FeRhO$_{3}$ (iron rhodium oxide) in P6$_{3}$/mmc by r2SCAN+U => stabilisation energy of non-collinear magnetic order with respect to the lowest-energy collinear order 17.7 meV per magnetic atom, noncollinear stabilization energy with the crystal structure held fixed 22.7 meV per magnetic atom, noncoplanar stabilization energy relative to the most stable coplanar or collinear spin configuration 0.0 meV per magnetic atom, stabilization energy of the most stable spin configuration found, collinear or not, relative to the trial's own configuration 17.7 meV per magnetic atom, angle between the closest noncollinear magnetic moments 120 °, net magnetisation per magnetic atom with non-collinear spins allowed 0.00 μB